DFT-HSE06 run on In3NPAs (P3m1) finished: N(E) within ~0.2 eV of EF = 0.078 states/eV per atom
DFT-r2SCAN run on tetragonal MgAgPO₄ (I-4) finished: mean Bader charge on silver atoms = 0.70 e, mean Bader charge on magnesium atoms = 1.77 e, mean Bader charge on phosphorus atoms = 3.88 e, mean Bader charge on oxygen atoms = -1.59 e
DFT-r2SCAN run on monoclinic Co₃ZrAs₂ (C2/m) finished: 4d-projected electron count per Zr site in the occupied bands = 3.2, occupied Zr 4d band center relative to the Fermi level = -3.00 eV, 3d-projected electron count per Co site in the occupied bands = 7.9, occupied Co 3d band center relative to the Fermi level = -2.03 eV, 4s-projected electron count per As site in the occupied bands = 1.5, occupied As 4s band center relative to the Fermi level = -12.83 eV
r2SCAN+D3(BJ) run on TiRe3S4Se4 (P3m1) finished: average volume per atom = 19.5 Å³ per atom